First-principles data

We ran r²SCAN0 on AgCuCdSiS4 in I-4 (remark: doubtful: the cell isn't fully relaxed) and found that its cell volume (Z = 2) is 328.9 Å³ and its volume per atom is 20.55 Å³.

When GaIn$_{3}$As$_{2}$Sb$_{2}$ in Cm, no. 8 is calculated with SG4, the cell volume is 475.6 Å³ and the number of formula units Z is 2.

We ran r²SCAN+U on Mn$_{4}$CuO$_{8}$ in C2/m, no. 12 and found that its volume of the conventional unit cell (26 atoms) is 304.2 Å³.

We ran LDA on PdRbCsSi$_{2}$ in P3m1, no. 156 and found that its unit cell volume (Z = 1) is 197.2 Å³.

When YCuTe$_{2}$ in I$\bar{4}$2d, no. 122 is calculated with r2SCAN, the volume of the conventional unit cell (Z = 4) is 530.6 Å³ and the volume per atom is 33.16 Å³.

When ordered Mg$_{0.5}$Cd$_{0.5}$O in P$\bar{4}$m2, no. 115 is calculated with MACE-MPA-0 (machine-learned potential), the cell volume (4 atoms) is 57.85 Å³.

When Ti2S2SeTe in P3m1 is calculated with r²SCAN+rVV10, the unit cell volume is 130.9 Å³ and the number of formula units Z is 1.

When Ti2Nb2WRu3 in P4/mmm is calculated with PBEsol, the cell volume V is 121.3 Å³, the number of atoms in the cell is 8 and the volume per atom is 15.16 Å³.

When BiScBa$_{2}$O$_{6}$ in P4/mmm, no. 123 is calculated with MACE-MPA-0 (machine-learned potential), the cell volume V is 155.1 Å³ and the number of atoms in the cell is 10.

We ran PBEsol on Ni$_{2}$Ir$_{3}$ in I4/mmm, no. 139 and found that its cell volume is 126.9 Å³ and its number of formula units Z is 2.

When fluorite-type Ga$_{2}$Pt is calculated with r2SCAN, the volume of the unit cell is 209.1 Å³ and the number of formula units Z is 4.

When ZrTiMn2Cu8Ga4 in I4/mmm is calculated with PBEsol, the cell volume V is 424.9 Å³ and the number of formula units Z is 2.

When Au$_{3}$LaSr$_{2}$ in Cmmm, no. 65 is calculated with r2SCAN, the cell volume V (24 atoms) is 659.3 Å³.

When Ta2NbAsSb2 in Amm2 is calculated with LDA, the unit cell volume is 230.4 Å³ and the number of atoms in the cell is 12.

We ran vdW-DF-cx on Rh$_{4}$AgRb$_{5}$I$_{18}$ in P3m1, no. 156 and found that its cell volume (Z = 1) is 1061 Å³ and its volume per atom is 37.90 Å³.

We ran r2SCAN on AlMn in Pm$\bar{3}$m, no. 221 and found that its unit-cell volume is 27.99 Å³ and its number of formula units Z is 1.

We ran SevenNet-l3i5 (machine-learned potential) on Rb$_{6}$OTe$_{2}$ in P$\bar{3}$m1, no. 164 and found that its unit cell volume is 346.4 Å³, its number of atoms in the cell is 9 and its volume per atom is 38.49 Å³.

We ran PET-OMAD-S (machine-learned potential) on Ga2Al2P3Sb in C2 and found that its unit-cell volume is 353.7 Å³, its number of formula units Z is 2 and its volume per atom is 22.11 Å³.

When Sn$_{3}$Rh$_{5}$ in Cmmm, no. 65 is calculated with PBEsol, the cell volume V is 251.9 Å³ and the number of formula units Z is 2.

We ran r2SCAN on Sc3Se4 in C2/m and found that its cell volume V (Z = 2) is 321.0 Å³.

When MnLa$_{2}$SrO$_{6}$ in Cmcm, no. 63 is calculated with r²SCAN+U, the unit cell volume (Z = 4) is 593.2 Å³.

We ran PET-OMat-S (machine-learned potential) on TiCoCu2 in P4mm and found that its cell volume V is 50.60 Å³ and its number of atoms in the cell is 4.

We ran PBE on ZnSiN2 in R-3m and found that its unit-cell volume (hexagonal axes, 12 atoms) is 105.7 Å³.

We ran r2SCAN on CsHgAlF6 in Imma and found that its unit cell volume is 576.4 Å³ and its number of atoms in the cell is 36.